First-principles data

According to r²SCAN, of the electrons alone, at long wavelengths, YAc2ScO6 (R3) has a refractive index n of 2.080 and a Δn of 0.054.

At the HSE06 level, antifluorite Li2S (Fm-3m) shows a theoretical direct gap E_g,dir of 5.473 eV.

At the PBEsol level, ordered Mg0.5Cd0.5Se (P3m1) shows a C33 of 75.83 GPa, a C44 of 12.63 GPa, a Hill-averaged Poisson ratio of 0.368, a longitudinal sound speed in the polycrystalline material of 3.917 km/s, a S-wave velocity of the polycrystalline material of 1.791 km/s and an elastic Debye temperature θ_D of 199.8 K.

According to r2SCAN, V4Cr2C3H3 (C2/m) (no spin) has a cell volume per atom of 8.0 A^3/atom.

At the HSE06 level, AuAsF6 (R-3m) shows a theoretical E_g of 3.03 eV.

Measurements on LaCoO3 (perovskite, R-3c) find a band gap of 0.5 eV (low-spin state, t2g to eg gap) and a density of 7.3 g/cm³ (from unit-cell volume). According to r²SCANh, LaCoO3 (P-1) has a theoretical direct band gap of 1.96 eV and a ρ_calc of 7.19 g/cm^3.

At the PBEsol level, B2 LuCu shows a λ⟨ω²⟩ of 45 meV² and an ω_ln of 10.9 meV.

According to r²SCAN+rVV10, Ca2CuZn (Pmma) has a cell volume per atom of 24.4 A^3/atom.